Simulation summary

crystal & space group & theory & result \\
\hline
Bi3 O11 Ru3 & Pn-3, cubic & r2SCAN & principal component of the electric field gradient at the ruthenium site 11.6 ×10²¹ V/m²; η of the EFG at Ru 0.44; abs(CQ) for Ru 129 MHz; highest nuclear quadrupole resonance frequency of ruthenium 37.3 MHz \\
C5H3ClN6Pd & C2/c, monoclinic & r²SCAN+rVV10 & principal component of the electric field gradient at the chlorine site 20.4 ×10²¹ V/m²; η of the EFG at Cl 0.18; abs(CQ) for Cl 40.2 MHz; highest nuclear quadrupole resonance frequency of chlorine 20.2 MHz \\
In1 Se6 Sr5 & C2/m, monoclinic & r²SCAN+rVV10 & principal component of the electric field gradient at the indium site -0.14 ×10²¹ V/m²; η of the EFG at In 0.13; abs(CQ) for In 2.60 MHz; highest nuclear quadrupole resonance frequency of indium 0.433 MHz \\
Al2 Ca1 Zn9 & I41/amd, tetragonal & r2SCAN & principal component of the electric field gradient at the calcium site 0.22 ×10²¹ V/m²; η of the EFG at Ca 0.00; abs(CQ) for Ca 0.221 MHz; highest nuclear quadrupole resonance frequency of calcium 0.047 MHz; principal component of the electric field gradient at the aluminum site -1.45 ×10²¹ V/m²; η of the EFG at Al 0.67 \\
Li1 Pa1 S6 Sb2 & R3, rhombohedral & r²SCAN+rVV10 & principal component of the electric field gradient at the lithium site 0.048 ×10²¹ V/m²; η of the EFG at Li 0.00; abs(CQ) for Li 0.047 MHz; highest nuclear quadrupole resonance frequency of lithium 0.023 MHz; principal component of the electric field gradient at the protactinium site 7.86 ×10²¹ V/m²; η of the EFG at Pa 0.00 \\
Ge2 Ir1 La1 Ru1 & I-4m2, tetragonal & r2SCAN & principal component of the electric field gradient at the germanium site 6.68 ×10²¹ V/m²; η of the EFG at Ge 0.35; abs(CQ) for Ge 31.6 MHz; highest nuclear quadrupole resonance frequency of germanium 5.22 MHz \\
Si1 Tc1 & P213, cubic & r2SCAN & principal component of the electric field gradient at the technetium site -2.13 ×10²¹ V/m²; η of the EFG at Tc 0.00; abs(CQ) for Tc 6.66 MHz; highest nuclear quadrupole resonance frequency of technetium 1.11 MHz; principal component of the electric field gradient at the silicon site -3.40 ×10²¹ V/m²; η of the EFG at Si 0.00 \\
As1 Mg3 P1 & P21/m, monoclinic & r²SCAN+rVV10 & principal component of the electric field gradient at the arsenic site 1.66 ×10²¹ V/m²; η of the EFG at As 0.50; abs(CQ) for As 12.5 MHz; highest nuclear quadrupole resonance frequency of arsenic 6.48 MHz; principal component of the electric field gradient at the phosphorus site 0.88 ×10²¹ V/m²; η of the EFG at P 0.78 \\
Al3 Ga1 Ni1 Y1 & Cmcm, orthorhombic & r2SCAN & principal component of the electric field gradient at the yttrium site 5.63 ×10²¹ V/m²; η of the EFG at Y 0.12; principal component of the electric field gradient at the nickel site -2.17 ×10²¹ V/m²; η of the EFG at Ni 0.82; abs(CQ) for Ni 8.51 MHz; highest nuclear quadrupole resonance frequency of nickel 4.70 MHz \\
YPdZn2 & Cmcm & r2SCAN & principal component of the electric field gradient at the yttrium site 4.58 ×10²¹ V/m²; η of the EFG at Y 0.51; principal component of the electric field gradient at the palladium site 11.2 ×10²¹ V/m²; η of the EFG at Pd 0.11; abs(CQ) for Pd 179 MHz; highest nuclear quadrupole resonance frequency of palladium 53.7 MHz \\
Sb1 Zr8 & I4/mmm, tetragonal & r2SCAN & principal component of the electric field gradient at the antimony site -3.48 ×10²¹ V/m²; η of the EFG at Sb 0.00; abs(CQ) for Sb 45.6 MHz; highest nuclear quadrupole resonance frequency of antimony 13.7 MHz \\
Ag1 Au1 Ba1 Sb2 & P4/nmm, tetragonal & r²SCAN+rVV10 & principal component of the electric field gradient at the barium site 3.33 ×10²¹ V/m²; η of the EFG at Ba 0.00; abs(CQ) for Ba 19.0 MHz; highest nuclear quadrupole resonance frequency of barium 9.50 MHz; principal component of the electric field gradient at the silver site -1.39 ×10²¹ V/m²; η of the EFG at Ag 0.01 \\
Mg4 O5 V1 & I4/m, tetragonal & r²SCAN+U & principal component of the electric field gradient at the magnesium site -0.35 ×10²¹ V/m²; η of the EFG at Mg 0.29; abs(CQ) for Mg 1.70 MHz; highest nuclear quadrupole resonance frequency of magnesium 0.501 MHz; principal component of the electric field gradient at the vanadium site -1.02 ×10²¹ V/m²; η of the EFG at V 0.00 \\
Ba6 Ge2 N1 & P21/c, monoclinic & r2SCAN & principal component of the electric field gradient at the germanium site 3.08 ×10²¹ V/m²; η of the EFG at Ge 0.70; abs(CQ) for Ge 14.6 MHz; highest nuclear quadrupole resonance frequency of germanium 2.33 MHz; principal component of the electric field gradient at the nitrogen site -0.49 ×10²¹ V/m²; η of the EFG at N 0.88 \\
Cl6 Cu1 Sn1 Tl1 & P-31c, trigonal & r²SCAN+rVV10 & principal component of the electric field gradient at the thallium site -5.29 ×10²¹ V/m²; η of the EFG at Tl 0.00; principal component of the electric field gradient at the copper site 1.54 ×10²¹ V/m²; η of the EFG at Cu 0.00; abs(CQ) for Cu 8.19 MHz; highest nuclear quadrupole resonance frequency of copper 4.09 MHz \\
LaY3Cr4O12 & Pm & r²SCAN+U & principal component of the electric field gradient at the lanthanum site -11.0 ×10²¹ V/m²; η of the EFG at La 0.45; abs(CQ) for La 54.8 MHz; highest nuclear quadrupole resonance frequency of lanthanum 11.5 MHz \\
Cs2 O12 V1 W3 & R-3m, rhombohedral & r²SCAN+U & principal component of the electric field gradient at the cesium site 0.83 ×10²¹ V/m²; η of the EFG at Cs 0.18; abs(CQ) for Cs 0.069 MHz; highest nuclear quadrupole resonance frequency of cesium 0.015 MHz; principal component of the electric field gradient at the vanadium site 8.84 ×10²¹ V/m²; η of the EFG at V 0.16 \\
Na4 O8 Sc3 Tc1 & R-3m, rhombohedral & r2SCAN & principal component of the electric field gradient at the scandium site 2.12 ×10²¹ V/m²; η of the EFG at Sc 0.67; abs(CQ) for Sc 11.3 MHz; highest nuclear quadrupole resonance frequency of scandium 2.30 MHz; principal component of the electric field gradient at the technetium site 17.1 ×10²¹ V/m²; η of the EFG at Tc 0.34 \\
Fe1 P4 Ru6 & P-6m2, hexagonal & r2SCAN & principal component of the electric field gradient at the iron site -4.14 ×10²¹ V/m²; η of the EFG at Fe 0.00 \\
Au1 La1 Sb1 & P3m1, trigonal & r²SCAN+rVV10 & principal component of the electric field gradient at the lanthanum site 4.59 ×10²¹ V/m²; η of the EFG at La 0.00; abs(CQ) for La 22.8 MHz; highest nuclear quadrupole resonance frequency of lanthanum 4.89 MHz; principal component of the electric field gradient at the antimony site -11.1 ×10²¹ V/m²; η of the EFG at Sb 0.00 \\
Tl3CaPu2S6 & C2/m & r²SCAN+rVV10 & principal component of the electric field gradient at the calcium site 1.07 ×10²¹ V/m²; η of the EFG at Ca 0.50; abs(CQ) for Ca 1.05 MHz; highest nuclear quadrupole resonance frequency of calcium 0.220 MHz \\
Co2 Ni1 Y1 & R-3m, rhombohedral & r2SCAN & principal component of the electric field gradient at the cobalt site 2.76 ×10²¹ V/m²; η of the EFG at Co 0.53; abs(CQ) for Co 28.1 MHz; highest nuclear quadrupole resonance frequency of cobalt 5.84 MHz \\
As1 H36 Li3 N12 Se4 & I-43m, cubic & r²SCAN+rVV10 & principal component of the electric field gradient at the lithium site 0.114 ×10²¹ V/m²; η of the EFG at Li 0.00; abs(CQ) for Li 0.110 MHz; highest nuclear quadrupole resonance frequency of lithium 0.055 MHz; principal component of the electric field gradient at the arsenic site 0.00 ×10²¹ V/m²; principal component of the electric field gradient at the nitrogen site -7.24 ×10²¹ V/m² \\
F6 H1 K1 Pb1 & P1, triclinic & r2SCAN & principal component of the electric field gradient at the hydrogen site 1.51 ×10²¹ V/m²; η of the EFG at H 0.11; abs(CQ) for H 0.104 MHz; highest nuclear quadrupole resonance frequency of hydrogen 0.081 MHz \\